DFT results

Q: What does r2SCAN+rVV10 give for the (0001) facet of Tb₅Sb₃ (space group #193) (outermost layer Tb₃Sb₃, subsurface 2 Tb)?
A: The work function is 3.6 eV.

Q: What does r2SCAN meta-GGA give for the (100) facet of ZrP₂S₆ (space group #84) (outermost layer P, subsurface 2 S)?
A: The work function is 5.6 eV.

Task: estimate the r2SCAN meta-GGA result for the (101̄1) facet of CrSmGe₃ (space group #194) (outermost layer 2 Ge, subsurface Cr).
Answer: work function 4.7 eV

Task: estimate the r2SCAN meta-GGA result for the (111) surface of Pd6Ag2S (space group Fm-3m).
Answer: work function 5.2 eV